crystal & space group & functional & result \\
\hline
tetragonal Ge$_{2}$Nb$_{4}$GaSiSb$_{4}$ & I-42m & revTPSS & unit cell volume (Z = 2) 444.5 Å³; volume per atom 18.52 Å³ \\
ScCuZnAl & F-43m & DFT-LDA & unit cell volume 231.5 Å³; number of formula units Z 4; volume per atom 14.47 Å³ \\
orthorhombic SrZn & Pnma & r²SCAN+D3(BJ)-ATM & unit cell volume 246.5 Å³; number of atoms in the cell 8; volume per atom 30.82 Å³ \\
vacancy-ordered double perovskite rubidium hexachlorozirconate & - & GGA-PBEsol & unit cell volume (36 atoms) 1031 Å³ \\
monoclinic Pb$_{2}$SeO$_{4}$F$_{2}$ & C2/c & SevenNet-0 (machine-learned potential) & unit cell volume (36 atoms) 572.4 Å³ \\
TiMo2SiC4 & P3m1 & TM & unit cell volume (8 atoms) 95.84 Å³ \\
trigonal BaMgCu$_{2}$P$_{2}$ & P-3m1 & r²SCAN & unit cell volume (6 atoms) 112.4 Å³ \\
triclinic La$_{2}$W$_{2}$O$_{9}$ & P-1 & r²SCAN+rVV10 & unit cell volume 345.3 Å³; number of atoms in the cell 26 \\
CuHg2GaSe4 & I-42m & HSE & unit cell volume (Z = 2) 410.1 Å³ \\
monoclinic Rb$_{3}$KAs$_{2}$O$_{5}$ & Cm & r²SCAN & unit cell volume (Z = 2) 460.7 Å³ \\
monoclinic Hf$_{2}$SnO$_{5}$ & P2$_{1}$/c & HSE & unit cell volume (32 atoms) 421.8 Å³; volume per atom 13.18 Å³ \\
monoclinic Sr$_{2}$GeS$_{3}$ & C2/c & MACE-MPA-0 (machine-learned potential) & unit cell volume (24 atoms) 622.9 Å³; volume per atom 25.95 Å³ \\